SrNi2As2O8 (R-3) by SOGGA -> largest single-site spin moment (m_max) 1.557 Bohr magnetons
Cs4TiVF10 (C2/m), on the lattice of Rb4TiVF10 by HSE12s -> largest single-site spin moment (m_max) 1.889 Bohr magnetons
SrCuCrS3 (P21/m), spins up-down-up-down by DFT (PBEsol) -> largest single-site spin moment (m_max) 2.746 Bohr magnetons, energy relative to the ferromagnetically initialized state 14.22 meV per Cr atom
PbMoF6 (P312), +3% uniaxial strain along [0001], other dimensions held by LAK -> largest single-site spin moment (m_max) 1.706 Bohr magnetons
wolframite-type InNbO4, Ag-for-In substitution, 25% Ag by r2SCAN meta-GGA -> largest single-site spin moment (m_max) 0.785 Bohr magnetons
GdInCl6 (C2/c) by r2SCAN+D3(BJ) -> largest single-site spin moment (m_max) 6.758 Bohr magnetons
Cr2Ag2SbS6 (C2/m), (010) slab, 10.7 Å film by PBEsol+U+SOC -> largest single-site spin moment (m_max) 3.098 Bohr magnetons, maximum magnitude of the site-projected orbital moment 0.027 Bohr magnetons
Cs2MnF5 (P4/mmm), +1.5% biaxial strain in the (001) plane by DFT (PBEsol) (remark: not the ground state) -> largest single-site spin moment (m_max) 3.645 Bohr magnetons, magnetocrystalline anisotropy energy (positive for an easy axis) 0.131 meV/atom, MAE density (easy axis if positive) 0.974 MJ/m³, orbital moment of the most magnetic element -0.033 Bohr magnetons, strain-induced change in total energy 0.373 meV/atom, mean in-plane stress (negative in compression) 0.518 GPa
FePdSe4 (C2/m), spins parallel by r2SCAN+rVV10 -> largest single-site spin moment (m_max) 2.573 Bohr magnetons
WVO4 (Pbcn), (010) slab, 5.5 Å film by HSE06 hybrid DFT (remark: not the ground state) -> largest single-site spin moment (m_max) 2.265 Bohr magnetons
MgCdCoAs2O8 (P1), +1.6% biaxial strain in the (001) plane, other dimensions held by r2SCANh -> largest single-site spin moment (m_max) 2.739 Bohr magnetons
NiO (Fm-3m) by r2SCAN meta-GGA (remark: not the ground state) -> largest single-site spin moment (m_max) 1.700 Bohr magnetons; vs experiment: ordered moment 1.8 μB (rock salt, for Ni, approximate)
CsCuS (Cmcm), neutral S on the Cu site, 36-atom cell by DD-r2SCANH -> largest single-site spin moment (m_max) 0.214 Bohr magnetons
CuNb2O6 (P-1) by BLYP (remark: not the ground state) -> largest single-site spin moment (m_max) 0.599 Bohr magnetons
CsGdSe2 (P63/mmc), on the lattice of CsGdS2 by HSE06 hybrid DFT -> largest single-site spin moment (m_max) 6.868 Bohr magnetons
InPbClI2, Te-for-I substitution in a sheet, 25% Te by TASK -> largest single-site spin moment (m_max) 0.260 Bohr magnetons